First-principles data

| Formula | Symmetry | Case | Functional | Remark | Defect formation energy with E_F halfway between the VBM and CBM [eV] |
|---|---|---|---|---|---|
| ZnIn2TeSe3 | P1 | substitutional N on the Te site (N_Te), in the growth environment that most promotes this defect | r2SCAN+rVV10 with HSE06 band edges | further charges may be stable | 2.87 |
| La2MgNiO6 | R-3 | Mg vacancy (V_Mg), in the growth environment that most promotes this defect | r2SCAN with HSE06 band edges | - | 2.09 |
| BiCdS2Br | C2/m | substitutional F on the S site (F_S), 4i site at (0.36, 0, 0.95), under the growth conditions most favorable for the defect | r2SCAN with HSE06 band edges | - | 0.29 |
| Ba6Te3SeS2 | C2/m | S vacancy (V_S), in the growth environment that most promotes this defect | r2SCAN+rVV10 with HSE06 band edges | further charges may be stable | -0.81 |
| BaGaSnH | P3m1 | Sn vacancy (V_Sn), chemical potentials set by the host's decomposition products | r2SCAN with HSE06 band edges | - | 2.04 |
| ordered Mg0.5Zn0.5Se0.5S0.5 | P3m1 | Se vacancy (V_Se), in the growth environment that most promotes this defect | r2SCAN with HSE06 band edges | further charges may be stable | 1.93 |
| zincblende MgTe | - | substitutional Cu on the Mg site (Cu_Mg), in the growth environment that most promotes this defect | r2SCAN+rVV10 with HSE06 band edges | - | 0.43 |
| arsenopyrite-type RuSbTe | P21/c | Sb vacancy, in the growth that favours it most | r2SCAN with HSE06 band edges | - | 2.83 |
| cubic Sc2O3 | - | H interstitial (H_i), in the growth environment that most promotes this defect | r2SCAN with HSE06 band edges | - | 0.99 |
| BaAgSb | P6_3/mmc | Ag vacancy (V_Ag), in the growth environment that most promotes this defect | r2SCAN+rVV10 with HSE06 band edges | - | -0.18 |
| delafossite AgInO2 | - | Ag interstitial (Ag_i), chemical potentials set by the host's decomposition products | r2SCAN with HSE06 band edges | - | 1.13 |
| BaBi2O4 | C2/m | substitutional N on the O site (N_O), 4i site at (0.08, 0, 0.17), under the growth conditions most favorable for the defect | r2SCAN+rVV10 with HSE06 band edges | - | 2.98 |